Calculated properties

Calculations on Al<sub>2</sub>MgGeO<sub>6</sub> in R-3, rhombohedral with r2SCAN meta-GGA yield an average electron effective mass of 0.44 m_e.